Calculated properties

orthorhombic Cs₂TlAlAs₂ (Ibam)
functional: r2SCAN+rVV10
energy above hull: 70 meV/atom
cohesive energy: 2.84 eV/atom
density: 5.44 g/cm³
formation energy with spin-orbit coupling: -0.533 eV/atom

monoclinic Li₄CoPtO₆ (C2)
functional: HSE06
sizes of the largest moments within atomic spheres (Co): 1.08 μB

tetragonal ZrZnGa₂ (P4/mmm), at 1.5 GPa
functional: r²SCAN
volume: 16.3 Å³/atom

trigonal CdZnSe₂ (P3m1)
functional: PBEsol+D3(BJ)
mean electron mass: 0.07 m_e